Computed values

Formula & Space group & Method & Remark & Result \\
\hline
trigonal BeTe & P-3m1, no. 164 & SevenNet-l3i5+D3(BJ) (machine-learned potential) & - & unit cell volume 87.75 Å³; number of atoms in the cell 4 \\
monoclinic Pb4SSeTe2 & C2/m, no. 12 & r²SCAN & - & unit cell volume 500.7 Å³; number of formula units Z 2 \\
hexagonal Zn2Cu3Sr & P6/mmm, no. 191 & SevenNet-0 (machine-learned potential) & - & unit cell volume (Z = 1) 104.5 Å³; volume per atom 17.41 Å³ \\
tetragonal Ti3La2Li2O10 & I4/mmm, no. 139 & GGA-PBEsol & - & unit cell volume 386.3 Å³; number of atoms in the cell 34 \\
tetragonal Tl2Zn & I4/mcm, no. 140 & r²SCAN & doubtful: it relaxed to a cell whose proportions differ from the given one's by over 8% & unit cell volume (12 atoms) 303.4 Å³; volume per atom 25.28 Å³ \\
hexagonal SnZrGe2 & P6_3/mmc, no. 194 & r²SCAN & - & unit cell volume 190.5 Å³; number of atoms in the cell 8 \\
orthorhombic Al3NiPt2 & Fmmm, no. 69 & GGA-PBEsol & - & unit cell volume 785.9 Å³; number of atoms in the cell 48; volume per atom 16.37 Å³ \\
tetragonal Co2YGe2 & P4/nmm, no. 129 & GGA-PBEsol & - & unit cell volume (10 atoms) 152.0 Å³ \\
monoclinic TaLaO4 & P2/c, no. 13 & r²SCAN & - & unit cell volume 165.7 Å³; number of atoms in the cell 12 \\
HfTa & R-3m & PET-MAD-S 1.6 (machine-learned potential) & - & unit cell volume (hexagonal axes, 6 atoms) 122.0 Å³ \\
tetragonal Mg3STe2 & I-4m2, no. 119 & GGA-PBE & - & unit cell volume 361.7 Å³; number of formula units Z 2 \\
PtPdSi2 & P21/m & GGA-PBEsol & - & unit cell volume (8 atoms) 117.8 Å³; volume per atom 14.73 Å³ \\
Cd7In2Te10 & C2 & r2SCAN+rVV10 & - & unit cell volume (Z = 2) 1329 Å³; volume per atom 34.98 Å³ \\
monoclinic CrGeI4 & P2/m, no. 10 & r2SCAN+rVV10 & - & unit cell volume (Z = 1) 204.5 Å³ \\
monoclinic Mo5W & C2/m, no. 12 & EAM (force field) & - & unit cell volume 188.5 Å³; number of atoms in the cell 12 \\
tetragonal MgK2GeS4 & I-42m, no. 121 & GGA-PBEsol & - & unit cell volume 371.5 Å³; number of formula units Z 2 \\